TlScZr<sub>3</sub>Ti<sub>4</sub>O<sub>16</sub> [P1] was studied in r2SCANh, of the electrons alone, at long wavelengths, where its index of refraction equals 1.875 and its birefringence Δn equals 0.400.
chalcopyrite ZnSnP2 [I-42d] was studied in PBEsol (remark: of the electrons alone, at long wavelengths), where its index of refraction equals 3.54 and its birefringence Δn equals 0.00450.